Calculated properties

According to r²SCAN+rVV10, C10H20O2Si (P-1) has a gap slope with pressure of 162 meV/GPa, a calculated gap slope with log volume of -2.13 eV, a calculated least direct gap slope with log volume of -2.08 eV and a hydrostatic bulk modulus of 13.1 GPa.
At the r²SCAN, harmonic level, Zn2InGaO5 (P63/mmc) shows a top of the phonon spectrum by r2SCAN of 667 cm⁻¹, a lowest phonon among the waves that double the cell (negative if imaginary) by r2SCAN of 21 cm⁻¹, a ratio of the lowest phonon gap's upper edge to its lower (1 if there is no gap) by r2SCAN of 1, a root-mean-square displacement of In along one axis at 0 K by r2SCAN of 0.033 Å, a mean frequency of In's vibrations by r2SCAN of 174 cm⁻¹ and a mean force constant of In by r2SCAN of 264 N/m.